Calculated properties

With r2SCAN+rVV10, we obtain for C5H4Br2S4 (space group P2_1/c) a conventional cell volume of 984.6 Å³ and a number of formula units Z of 4.
With r²SCAN, we obtain for Cr3Zn2N (space group P4_132) a unit-cell volume (Z = 4) of 289.0 Å³.